With r²SCAN, we obtain for ZrBe2 (space group I41/amd) a unit cell volume (Z = 4) of 164.5 Å³.
With AM05, we obtain for InAl2AsSb2 (space group P3m1) a volume of the unit cell of 174.0 Å³ and a number of formula units Z of 1.
With GGA-PBEsol, we obtain for orthorhombic radium gold fluoride (RaAu2F6) (space group Immm) a unit cell volume (Z = 2) of 323.6 Å³.
With r²SCAN, we obtain for BiSn4PTe4 (space group Pnma) a unit cell volume (Z = 4) of 1292 Å³.
Calculations on monoclinic As2Te3 with PBEsol+D3 yield a conventional cell volume of 529.0 Å³ and a number of formula units Z of 4.
With GGA-PBEsol, we obtain for rock-salt SnTe (space group Fm-3m) a cell volume of 248.8 Å³, a number of formula units Z of 4 and a volume per atom of 31.10 Å³.
Calculations on rhombohedral CsGeI3 with revTPSS yield a unit-cell volume (hexagonal axes, 15 atoms) of 656.2 Å³.
Calculations on rhombohedral LiAlNb2Se4Cl3 (space group R3) with optB86b-vdW yield a volume of the conventional unit cell (hexagonal axes, 66 atoms) of 1574 Å³.
With r²SCAN, we obtain for monoclinic In2Zr2Se3S3 (space group Pm) a unit cell volume (10 atoms) of 246.6 Å³.
Calculations on cubic Au (space group Im-3m) with PET-MAD-S 1.6 (machine-learned potential) yield a unit cell volume of 35.65 Å³, a number of atoms in the cell of 2 and a volume per atom of 17.83 Å³.
With vdW-DF2, we obtain for hexagonal gold antimonide (AuSb) (space group P63/mmc) a unit cell volume of 110.1 Å³, a number of formula units Z of 2 and a volume per atom of 27.52 Å³.
With GGA-PBEsol, we obtain for tetragonal calcium iron oxide (CaFeO2) (space group P4/mmm) a conventional cell volume (Z = 1) of 45.83 Å³.
With r²SCAN, we obtain for tetragonal Cu4Be intermetallic (space group I4/m) a unit-cell volume (Z = 2) of 107.3 Å³ and a volume per atom of 10.73 Å³.
Calculations on rhombohedral gallium rhodium oxide (GaRh3O6) (space group R-3) with r²SCAN yield a unit cell volume (hexagonal axes) of 622.8 Å³ and a number of atoms in the cell of 60.
Calculations on orthorhombic Hf6Co4Si3Ge3 (space group Amm2) with SevenNet-0 (machine-learned potential) yield a cell volume V of 501.0 Å³ and a number of atoms in the cell of 32.
Calculations on cubic Sr3NTe (space group Pm-3m) with r2SCAN+rVV10 yield a unit cell volume (Z = 1) of 138.2 Å³ and a volume per atom of 27.63 Å³.